Calculated properties

We ran r2SCAN on Sr2RhAuAl4 (space group Amm2) and found that its ρλ product along the least favorable axis is 24.0 ×10⁻¹⁶ Ω m².

When Cu substituting for Ge (site 3 of 3) in CaGe2O5 (space group P-1) (1 in 8) is calculated with DD-RSH-CAM (remark: doubtful), the calculated max. energy gap near E_F is 3.284 eV.

We ran PBEsol+DMFT at 600 K with a fixed double counting, paramagnetic on Co2Pd11In3S2 (space group I4/mmm) (double counting: fixed, bands: pbesol, kelvin: 600) and found that its band gap of the paramagnetic state from DMFT is 0.0 eV, its DMFT mass enhancement 1/Z is 1.48, its electronic specific heat coefficient γ per formula unit from dynamical mean-field theory is 32.7 mJ/(mol K²), its largest long-lived local moment along one axis in paramagnetic DMFT is 0.56 μB and its largest equal-time local moment along one axis in DMFT is 1.55 μB.

When Ni7Au2 (space group P-31m) is calculated with r2SCAN, the total m_s (with SOC) is 4.93 μB per formula unit.